DFT results

MgMn$_2$S$_4$ (P2/m)
functional: r2SCAN
energy above the convex hull: 77 meV atom⁻¹
cohesive energy of the solid: 3.91 eV per atom
ρ$_{calc}$: 3.34 g/cm3

C10H6O4 (P21/c)
functional: r²SCAN+rVV10
energy above the convex hull: 351 meV atom⁻¹
cohesive energy of the solid: 5.36 eV per atom
ρ$_{calc}$: 1.65 g/cm3

CsAlH (R$\bar{3}$m)
functional: r²SCAN+rVV10
energy above the convex hull: 62 meV atom⁻¹
cohesive energy of the solid: 2.44 eV per atom
ρ$_{calc}$: 3.32 g/cm3

Sr4GaMoO8 (Cmmm)
functional: r²SCAN+U
energy above the convex hull: 0.0 meV atom⁻¹
ρ$_{calc}$: 5.56 g/cm3

CoPt$_3$O$_8$ (R$\bar{3}$m)
functional: r²SCAN+rVV10
energy above the convex hull: 98 meV atom⁻¹
cohesive energy of the solid: 4.54 eV per atom
ρ$_{calc}$: 9.42 g/cm3
formation energy per atom including spin-orbit coupling: -0.718 eV per atom

Ba2ZnS2F2 (P-4m2)
functional: r2SCAN
energy above the convex hull: 52 meV atom⁻¹
cohesive energy of the solid: 4.61 eV per atom
ρ$_{calc}$: 4.84 g/cm3

C$_{14}$H$_{18}$O$_3$ (P1)
functional: r²SCAN+rVV10
energy above the convex hull: 181 meV atom⁻¹
cohesive energy of the solid: 4.73 eV per atom
ρ$_{calc}$: 1.33 g/cm3

Fr2KLaF6 (Fm-3m)
functional: r2SCAN
energy above the convex hull: 15 meV atom⁻¹
ρ$_{calc}$: 5.27 g/cm3
formation energy per atom including spin-orbit coupling: -3.504 eV per atom

RhAsP (P2$_1$/c)
functional: r2SCAN
energy above the convex hull: 0.0 meV atom⁻¹
cohesive energy of the solid: 4.57 eV per atom
ρ$_{calc}$: 7.09 g/cm3

K$_2$NaNbOF$_5$ (I4mm)
functional: r2SCAN
energy above the convex hull: 30 meV atom⁻¹
cohesive energy of the solid: 4.72 eV per atom
ρ$_{calc}$: 3.30 g/cm3

C$_8$H$_{14}$N$_4$O$_4$S$_2$Zn (C2/c)
functional: r²SCAN+rVV10
energy above the convex hull: 155 meV atom⁻¹
cohesive energy of the solid: 4.44 eV per atom
ρ$_{calc}$: 1.70 g/cm3

Tl$_3$F$_4$ (R$\bar{3}$m)
functional: r2SCAN
energy above the convex hull: 57 meV atom⁻¹
cohesive energy of the solid: 3.29 eV per atom
ρ$_{calc}$: 6.99 g/cm3
formation energy per atom including spin-orbit coupling: -1.820 eV per atom